With DFT-PBEsol, we obtain for Cd$_{2}$PdMg [P4/mmm, no. 123] a unit cell volume of 71.00 Å³ and a number of formula units Z of 1.
With PET-OMAD-S (machine-learned potential), we obtain for Bi$_{3}$Hg$_{3}$Te$_{5}$Se [Cm, no. 8] (remark: doubtful: the cells may differ in a second way, such as a distortion that only some of them made, so their differences needn't come from the stated change) a cell volume V of 710.1 Å³ and a number of formula units Z of 2.
With HSE06+D3(BJ), we obtain for H$_{5}$NCl$_{2}$ [Imm2, no. 44] a unit cell volume (Z = 2) of 217.9 Å³ and a volume per atom of 13.62 Å³.
With DFT-PBE, we obtain for MnCoPdCu [Pmm2] a unit-cell volume (4 atoms) of 52.61 Å³.
With r2SCAN+D3(BJ), we obtain for Zr3Pt4As4 [I-42m] a cell volume of 451.1 Å³, a number of atoms in the cell of 22 and a volume per atom of 20.50 Å³.
Calculations on PbAg$_{4}$ [C2/m, no. 12] with DFT (r2SCAN) (remark: doubtful: the cells may differ in a second way, such as a distortion that only some of them made, so their differences needn't come from the stated change) yield a volume of the conventional unit cell (10 atoms) of 196.2 Å³.
With SevenNet-l3i5 (machine-learned potential), we obtain for Sc2TaAsO8 [Cmmm] a cell volume (Z = 2) of 276.7 Å³ and a volume per atom of 11.53 Å³.
Calculations on SbOSe [C2/m] with r2SCAN+rVV10 yield a conventional cell volume (Z = 4) of 272.9 Å³.